{"formula": "Y2Te2S", "sg": "Ibam", "xc": "r2SCAN+rVV10", "root-mean-square displacement of Y along one axis at 0 K [Å]": 0.043, "root-mean-square displacement of Te along one axis at 0 K [Å]": 0.040, "root-mean-square displacement of S along one axis at 0 K [Å]": 0.055}
{"formula": "Cs3PCl7", "sg": "P4/mbm", "xc": "r2SCAN+rVV10 shifted to the HSE06 gap", "calculated energy difference ΔE (absorption onset minus band gap) [eV]": 0.04, "direct optical absorption onset E_onset at 10 μm⁻¹ [eV]": 1.10, "direct absorption coefficient at 589 nm [per μm]": 0.00, "limiting efficiency of a 0.5-micrometre-thick solar cell based on the direct absorption spectrum [%]": 6.4}